Calculated properties

At the r2SCAN level, LaYTa2O8 (P2) shows a unit cell volume of 156.6 Å³ and a number of atoms in the cell of 12. According to r2SCAN, Pd8 Ta1 Ti5 (Pmmm) has a unit cell volume (Z = 1) of 217.4 Å³. At the rVV10 level, Kr (P63/mmc) shows a unit cell volume (2 atoms) of 84.52 Å³. According to PET-OMAD-S (machine-learned potential), Ca2 N5 W2 (C2/m) has a unit cell volume of 259.7 Å³ and a number of atoms in the cell of 18. According to SevenNet-l3i5+D3(BJ) (machine-learned potential), Cd1 Mg4 O6 Zn1 (Pm) has a unit cell volume (12 atoms) of 122.1 Å³. At the r2SCAN level, delta-TiH2 shows a unit cell volume of 85.92 Å³, a number of atoms in the cell of 12 and a volume per atom of 7.160 Å³. At the GFN1-xTB (tight binding) level, ordered Ga0.75Al0.25P (R3m) shows a unit cell volume (hexagonal axes) of 1066 Å³, a number of atoms in the cell of 48 and a volume per atom of 22.21 Å³. According to HSE06, GeSi2C2Sn (I-4m2) has a unit cell volume of 184.2 Å³ and a number of atoms in the cell of 12. According to r2SCAN, Ge2Ir2O3 (P-1) has a unit cell volume of 398.4 Å³ and a number of formula units Z of 4. At the GFN1-xTB (tight binding) level, SiGe (P3m1) shows a unit cell volume of 463.1 Å³ and a number of formula units Z of 10. At the r2SCAN level, B1 Ir2 Sc2 (I4/mmm) shows a unit cell volume of 151.3 Å³ and a number of formula units Z of 2. According to MACE-MPA-0 (machine-learned potential), Mo1 Nb2 Zr1 (Cmmm) has a unit cell volume of 148.5 Å³, a number of formula units Z of 2 and a volume per atom of 18.56 Å³. At the r2SCAN level, Hf3InO (Cmcm) shows a unit cell volume (20 atoms) of 352.0 Å³ and a volume per atom of 17.60 Å³. At the PET-OMAD-S (machine-learned potential) level, V2AuS4 (Imm2) shows a unit cell volume (14 atoms) of 253.8 Å³. According to PBEsol, Cd2 O6 Si1 Ti1 (Fm-3m) has a unit cell volume (Z = 4) of 404.9 Å³. At the r2SCAN+rVV10 level, Ac1 S3 Y1 (Pnma) shows a unit cell volume (Z = 4) of 496.8 Å³.